MACE-MPA-0 (machine-learned potential) run on tetragonal Ir₂PtNiAl₄ (P4mm) finished: volume of the unit cell (Z = 1) = 107.8 Å³
LDA+U run on orthorhombic TiSiO₄ (Cmmm) finished: volume of the unit cell = 108.3 Å³, number of atoms in the cell = 12
PBEsol run on FeIr2Rh (I-4m2) finished: volume of the unit cell = 106.4 Å³, number of formula units Z = 2
r²SCAN run on rock-salt LaN finished: volume of the unit cell (Z = 4) = 149.3 Å³, volume per atom = 18.66 Å³
PBEsol run on orthorhombic WMoN₂ (Imm2) finished: volume of the unit cell = 79.79 Å³, number of formula units Z = 2
SevenNet-l3i5 (machine-learned potential) run on Pd4Pt4Ag (I4/mmm) finished: volume of the unit cell (Z = 2) = 284.6 Å³, volume per atom = 15.81 Å³
r²SCAN+D3 run on Lu2O3 (Ia-3) finished: volume of the unit cell = 1102 Å³, number of atoms in the cell = 80
SOGGA11 run on Nb6Mo5Pt (Immm) finished: volume of the unit cell (24 atoms) = 395.1 Å³
PBEsol run on monoclinic Sc₄InYN₆ (C2/m) finished: volume of the unit cell = 286.3 Å³, number of atoms in the cell = 24, volume per atom = 11.93 Å³
mBEEF run on hexagonal SrPtP (P6̄m2) finished: volume of the unit cell (3 atoms) = 66.04 Å³
r²SCAN run on tetragonal MgZr₆Al (P4/mmm) finished: volume of the unit cell (8 atoms) = 173.7 Å³, volume per atom = 21.71 Å³
LDA run on trigonal CdGeN₂ (P3m1) finished: volume of the unit cell (Z = 1) = 52.95 Å³, volume per atom = 13.24 Å³